First-principles data

- olivine-type Mn2SiS4 [Pnma, No. 62], at T = 600 K: DFT-r2SCAN κ_L 1.3 W m⁻¹ K⁻¹, lattice contribution to thermal conductivity in the isotopically pure limit 1.3 W m⁻¹ K⁻¹, phonon thermal conductivity for a grain size of 100 nm 1.1 W m⁻¹ K⁻¹, lattice component of thermal diffusivity 0.65 mm²/s, C_V/V 2.03 MJ/(m³ K), anharmonic phonon linewidth as a percentage of phonon frequency (weighted by heat capacity) 6.2
- Si2BAs [I-42d, No. 122], at T = 600 K: DFT-r2SCAN κ_L along a 37 W m⁻¹ K⁻¹, lattice thermal conductivity along [010] 37 W m⁻¹ K⁻¹, lattice thermal conductivity along the c axis 36 W m⁻¹ K⁻¹
- hexagonal lanthanum trichloride, at T = 600 K: r2SCAN+rVV10 κ_L 1.4 W m⁻¹ K⁻¹, lattice contribution to thermal conductivity in the isotopically pure limit 1.4 W m⁻¹ K⁻¹, phonon thermal conductivity for a grain size of 100 nm 1.2 W m⁻¹ K⁻¹, lattice component of thermal diffusivity 0.90 mm²/s, C_V/V 1.55 MJ/(m³ K), anharmonic phonon linewidth as a percentage of phonon frequency (weighted by heat capacity) 4.7
- defect chalcopyrite Al2HgSe4, at T = 600 K: DFT-r2SCAN κ_L 0.97 W m⁻¹ K⁻¹, lattice contribution to thermal conductivity in the isotopically pure limit 0.97 W m⁻¹ K⁻¹, phonon thermal conductivity for a grain size of 100 nm 0.66 W m⁻¹ K⁻¹, lattice component of thermal diffusivity 0.63 mm²/s, C_V/V 1.55 MJ/(m³ K), anharmonic phonon linewidth as a percentage of phonon frequency (weighted by heat capacity) 4.7
- PtMnTeO6 [P-31c, No. 163], at T = 300 K: r2SCAN+U κ_L along a 17 W m⁻¹ K⁻¹, lattice thermal conductivity along [010] 17 W m⁻¹ K⁻¹, lattice thermal conductivity along the c axis 5.6 W m⁻¹ K⁻¹
- zirconium pentatelluride (ZrTe5) [Cmcm, No. 63], at T = 600 K: r2SCAN+rVV10 κ_L 1.0 W m⁻¹ K⁻¹, lattice contribution to thermal conductivity in the isotopically pure limit 1.0 W m⁻¹ K⁻¹, phonon thermal conductivity for a grain size of 100 nm 0.87 W m⁻¹ K⁻¹, lattice component of thermal diffusivity 0.83 mm²/s, C_V/V 1.21 MJ/(m³ K), anharmonic phonon linewidth as a percentage of phonon frequency (weighted by heat capacity) 4.8
- IrRuF6 [P312, No. 149], at T = 300 K: DFT-r2SCAN κ_L 10 W m⁻¹ K⁻¹, lattice contribution to thermal conductivity in the isotopically pure limit 10 W m⁻¹ K⁻¹, phonon thermal conductivity for a grain size of 100 nm 6.5 W m⁻¹ K⁻¹, lattice component of thermal diffusivity 3.6 mm²/s, C_V/V 2.83 MJ/(m³ K), anharmonic phonon linewidth as a percentage of phonon frequency (weighted by heat capacity) 2.3
- indium trichloride (InCl3) [C2/m, No. 12], at T = 600 K: r2SCAN+rVV10 κ_L along a 1.5 W m⁻¹ K⁻¹